Calculations on A15 chromium with hybrid DFT (HSE06) yield a theoretical energy band gap of 0.0 eV. Experiment gives Cr (phase not stated) a band gap of 0 eV (metallic, no gap).
With DFT (r2SCAN), we obtain for HfFe4Zn (F-43m) a 400–700 nm absorption cross section per volume of a sphere in water in the small-particle limit of 16 μm²/μm³ and a 700–1350 nm absorption cross section per volume of a sphere in water in the small-particle limit of 4.4 μm²/μm³.